{"formula": "YBiO₃", "sg": "R3c, No. 161", "xc": "DFT (r2SCAN)", "shear modulus [GPa]": 26.9, "Young's modulus [GPa]": 68.1, "Poisson ratio": 0.27, "density [g/cm³]": 7.23, "hydrostatic bulk modulus [GPa]": 45.5, "universal anisotropy index": 1.6}
{"formula": "BiOF", "sg": "Pbcm, No. 57", "xc": "DFT (r2SCAN)", "shear modulus [GPa]": 30, "Young's modulus [GPa]": 78}
{"formula": "AgMn₂Se₄", "sg": "Fd-3m, No. 227", "xc": "DFT (r2SCAN)", "shear modulus [GPa]": 14.6, "Young's modulus [GPa]": 40.7, "Poisson ratio": 0.40, "density [g/cm³]": 5.70, "hydrostatic bulk modulus [GPa]": 64.8, "universal anisotropy index": 1.3}
{"formula": "ordered SnSe₁.₅S₀.₅", "sg": "Pmn2₁, No. 31", "xc": "r²SCAN+rVV10", "shear modulus [GPa]": 20.9, "Young's modulus [GPa]": 51.7, "Poisson ratio": 0.24, "density [g/cm³]": 5.49, "hydrostatic bulk modulus [GPa]": 24.4, "universal anisotropy index": 3.9}
{"formula": "BaCa₂Bi₂", "sg": "P-3m1, No. 164", "xc": "r²SCAN+rVV10", "shear modulus [GPa]": 17.5, "Young's modulus [GPa]": 44.0, "Poisson ratio": 0.26, "density [g/cm³]": 5.26, "hydrostatic bulk modulus [GPa]": 29.9, "universal anisotropy index": 0.44}
{"formula": "La2AgGa7", "sg": "P4mm", "xc": "DFT (r2SCAN)", "shear modulus [GPa]": 30.1, "Young's modulus [GPa]": 79.8, "Poisson ratio": 0.32, "density [g/cm³]": 7.06, "hydrostatic bulk modulus [GPa]": 74.9}
{"formula": "LaScPt₂Ga₂", "sg": "P-3m1, No. 164", "xc": "DFT (r2SCAN)", "shear modulus [GPa]": 32.1, "Young's modulus [GPa]": 87.8, "Poisson ratio": 0.37, "density [g/cm³]": 9.90, "hydrostatic bulk modulus [GPa]": 106, "universal anisotropy index": 1.5}
{"formula": "CoAl6Ge2", "sg": "P-62m", "xc": "DFT (r2SCAN)", "shear modulus [GPa]": 55.7, "Young's modulus [GPa]": 140, "Poisson ratio": 0.25, "density [g/cm³]": 4.29, "hydrostatic bulk modulus [GPa]": 94.0, "universal anisotropy index": 0.33}